DFT results

barium metavanadate (space group Fd3̄m, No. 227) was studied in r2SCAN, where its unit-cell volume (Z = 8) equals 930.2 Å³.
Within PBE, Ruddlesden-Popper strontium orthotitanate (space group I4/mmm, No. 139) is found to have a conventional cell volume of 194.5 Å³ and a number of atoms in the cell of 14.
Within RPBE, Pb₂ZnSTe₂ (space group P3m1, No. 156) is found to have a unit cell volume of 232.3 Å³ and a number of formula units Z of 1.
Within BEEF-vdW, Y₄Ir₃Au (space group P4/mmm, No. 123) is found to have a unit cell volume of 169.9 Å³, a number of atoms in the cell of 8 and a volume per atom of 21.23 Å³.
CaLa₂HfO₆ (space group P2₁/c, No. 14) was studied in PBE, where its unit-cell volume equals 294.6 Å³ and its number of formula units Z equals 2.
Zr2Se3Te (space group Cm) was studied in rVV10, where its conventional cell volume equals 662.3 Å³ and its number of atoms in the cell equals 24.
Within r2SCAN+rVV10, monoclinic FeNbO4 (space group P2/c) is found to have a unit cell volume (12 atoms) of 130.6 Å³.
Within r2SCAN+D3(BJ), orthorhombic Bi2Se3 (space group Pnma) is found to have a volume of the conventional unit cell of 568.4 Å³ and a number of formula units Z of 4.
Within r2SCAN+U, BaMn₂(PO₄)₂ (space group R3̄, No. 148) is found to have a conventional cell volume (hexagonal axes, Z = 3) of 494.1 Å³ and a volume per atom of 12.67 Å³.
Pa3Co2Ge3 (space group Cmcm) was studied in r2SCAN, where its unit cell volume (Z = 4) equals 595.2 Å³.
Within r2SCAN, Pt₃Sn₂Bi₂ (space group P6₃/mmc, No. 194) is found to have a unit cell volume of 342.7 Å³ and a number of formula units Z of 2.
AlGaN₂ (space group P3m1, No. 156) was studied in LDA, where its unit cell volume equals 42.74 Å³ and its number of atoms in the cell equals 4.